DFT results

We ran r2SCAN+rVV10 on a CaMg2As2(0001) (P-3m1)/MoSe2(0001) (P63/mmc) junction and found that its ideal work of separation is 0.420 J m⁻², its shortest interfacial contact distance is 2.93 Å and its interface dipole is -0.350 eV.